Computed values

ScAlO3 (space group R3c), temperature: 300, grain: 20
functional: Boltzmann equation in the hybrid HSE06
HSE06-BTE ⟨κl⟩ at 300 K: 15.27 W m-1 K-1
LTC in the most thermally resistive direction at 300 K from the phonon Boltzmann equation at the HSE06 level: 14.90 W m-1 K-1
max/min LTC anisotropy at 300 K (DFT-HSE06 + BTE): 1.04
mean relative phonon linewidth at 300 K (BTE, HSE06): 1.30 %
coherence (tunnelling) conductivity normalised to total κL at 300 K (HSE06 + BTE): 3.24 %
average lattice thermal conductivity at 300 K for a grain size of 20 nm (HSE06): 5.5 W m-1 K-1

Ta2SnTeO10 (space group P1), temperature: 300
functional: Boltzmann equation in the hybrid HSE06
HSE06-BTE ⟨κl⟩ at 300 K: 11.59 W m-1 K-1
lowest principal lattice thermal conductivity κ_lat at T = 300 K with the HSE06 hybrid functional: 8.60 W m-1 K-1
max/min LTC anisotropy at 300 K (DFT-HSE06 + BTE): 1.71
mean relative phonon linewidth at 300 K (BTE, HSE06): 1.10 %
coherence (tunnelling) conductivity normalised to total κL at 300 K (HSE06 + BTE): 2.00 %

Ta2Hf2O9 (space group P2/m), temperature: 300, grain: 20
functional: Boltzmann equation in the hybrid HSE06
HSE06-BTE ⟨κl⟩ at 300 K: 11.21 W m-1 K-1
LTC in the most thermally resistive direction at 300 K from the phonon Boltzmann equation at the HSE06 level: 5.37 W m-1 K-1
max/min LTC anisotropy at 300 K (DFT-HSE06 + BTE): 2.88
mean relative phonon linewidth at 300 K (BTE, HSE06): 1.80 %
coherence (tunnelling) conductivity normalised to total κL at 300 K (HSE06 + BTE): 4.00 %
average lattice thermal conductivity at 300 K for a grain size of 20 nm (HSE06): 5.7 W m-1 K-1